Computed values

Formula & Space group & Functional & Remark & Result \\
\hline
Cu3O2F2 & P2_1/c & DFT (PBEsol) & doubtful & cell volume V (14 atoms) 158.0 Å³; volume per atom 11.28 Å³ \\
AgIn & P6/mmm & PET-OMAD-S (machine-learned potential) & - & cell volume 132.8 Å³; number of atoms in the cell 6; volume per atom 22.13 Å³ \\
Pb2Ti4O9F2 & C2/m & SevenNet-0 (machine-learned potential) & - & unit cell volume 439.0 Å³; number of atoms in the cell 34 \\
CsAu & Pm-3m & PET-OMat-S+D3(BJ) (machine-learned potential) & - & unit cell volume 76.48 Å³; number of atoms in the cell 2 \\
Ta5Cr & P-3m1 & MACE-MPA-0 (machine-learned potential) & - & volume of the unit cell 102.0 Å³; number of formula units Z 1 \\
La4NiO8 & Cmmm & r2SCAN+U & - & volume of the conventional unit cell 358.5 Å³; number of atoms in the cell 26 \\
Cs2BiCuCl6 & P4mm & HSEsol & - & conventional cell volume (Z = 1) 288.2 Å³ \\
C3H5F5N2O2V2 & P2_1 & r2SCAN+rVV10 & - & cell volume (Z = 4) 776.7 Å³ \\
Rb2CaH4 & I4/mmm & DFT (r2SCAN) & - & volume of the conventional unit cell 296.8 Å³; number of formula units Z 2 \\
Ti3Ir2CoIn2Al & Amm2 & DFT (PBEsol) & - & conventional cell volume 279.5 Å³; number of atoms in the cell 18; volume per atom 15.53 Å³ \\
pyrite-type MnSe2 & - & MS2 & - & conventional cell volume (12 atoms) 256.6 Å³ \\
cubic Laves phase YFe2 & - & DFT (r2SCAN) & - & unit cell volume 399.4 Å³; number of atoms in the cell 24 \\